* Ba2Zn3Al in #8: r2SCAN mean Bader basin volume (Ba) 30.1 Å³, mean Bader basin volume (Zn) 27.1 Å³, mean Bader basin volume (Al) 23.2 Å³